HSE06 gives La3Rh2InGa2 [Amm2] a calculated band gap of 0.0 eV. r2SCAN+rVV10 predicts that trigonal YZn3GaBi4 [No. 156] has a calculated band gap of 0.0 eV. HSE06 predicts that rhombohedral CrP2Se6 [No. 146] ((0001)-plane biaxial strain: -3%) has a calculated band gap of 0.0 eV. HSE06 predicts that monoclinic Cu2HfTe2Se [No. 12] has a calculated band gap of 0.6 eV. PBEsol0+SOC predicts that tetragonal CaPbMo2O8 [No. 82] has a calculated band gap of 4.4 eV. rMGGAC gives a (100) slab of orthorhombic Sr2Pd2Ga [No. 71] (6.5 Å thick layer) a calculated band gap of 0.0 eV. QSGW predicts that 2H-WSe2 [No. 194] (after r2SCAN+rVV10 structural relaxation) has a calculated band gap of 1.6 eV. When it is measured, the band gap is 1.2 eV (indirect). HSE06 predicts that TbPoF [P213] (remark: 4f levels left out) has a calculated band gap of 2.9 eV. ωB97X predicts that GaAl2As2Sb [Imm2] has a calculated band gap of 5.9 eV. HSE06 predicts that orthorhombic ordered Sc0.5Al0.5N [No. 33] has a calculated band gap of 4.3 eV. HSE06+D3 gives tetragonal RbNaLiCuTe2 [No. 115] a calculated band gap of 2.2 eV. HSE06 predicts that Al3Si2O7(OH)3 [P-1] has a calculated band gap of 7.7 eV. HSE06+D3 predicts that SnBiTe3 [R-3] has a calculated band gap of 0.7 eV. G0W0 from r2SCAN predicts that defect chalcopyrite HgGa2S4 (based on the r2SCAN crystal structure) has a calculated band gap of 3.0 eV. Measurements on it find a band gap of 2.84 eV (single crystal, photoelectric measurements). HSE06 gives rhombohedral KLi6RhO6 [No. 166] a calculated band gap of 1.3 eV. HSEsol predicts that tetragonal NbTe4 [No. 124] ([001] axis strained uniaxially by +0.75%) has a calculated band gap of 0.0 eV. Experiment gives unstrained NbTe4 (P4/mcc) a band gap of 0 eV (metallic, no gap). AM05 gives Fe3GaC2 [P63/mmc] a calculated band gap of 0.0 eV. HSE06 gives C12H7CuN6O2 [P21] a calculated band gap of 2.4 eV. HSE06 predicts that rhombohedral Sb2TeSe2 [No. 166] has a calculated band gap of 0.7 eV. HSE12s gives tetragonal Sc5Zn4Al [No. 123] a calculated band gap of 0.0 eV. r2SCAN predicts that monoclinic Li4ZnCl6 [No. 9] has a calculated band gap of 5.7 eV. r2SCAN predicts that tetragonal SrCu2O2 [No. 141] ([110] axis strained uniaxially by +2.25%) has a calculated band gap of 2.0 eV. In the lab, unstrained SrCu2O2 (I41/amd) shows a band gap of 3.3 eV (298 K). HSE06 gives C4H17N2O12P3Zn2 [Pc] a calculated band gap of 6.7 eV. r2SCAN+rVV10 predicts that orthorhombic Cs2NaAlBi2 [No. 72] has a calculated band gap of 1.1 eV.